Simulation summary

At the hybrid DFT (HSE06) level, triclinic MnMgF5 (space group P-1) shows a largest unsigned sphere-projected magnetic moment among manganese sites of 3.27 μ_B.
According to r²SCAN+rVV10 with HSE06 band edges, scheelite-type CaZnF4(101) covered by fluorite CaF2(111), coincidence cell 2 has a valence-band offset (CaF2 minus CaZnF4) of 0.00658 eV and a conduction-band offset (CaF2 minus CaZnF4) of 1.68 eV.
According to G0W0 from HSE06, monoclinic ZnHg2Se3 (space group Cc) (start: HSE06) has a minimum direct energy gap E_g from HSE06-based G₀W₀ of 0.77 eV and a minimum direct gap minus fundamental gap (G0W0 on HSE06) of 0.00 eV.
At the r²SCAN+rVV10 level, Fd-3m NdMg2(100) on P4/mmm CoPt(001) shows an ideal work of separation of 3.67 J m-2, a shortest interfacial contact distance of 2.61 angstrom and an interfacial contact potential of -2.24 eV.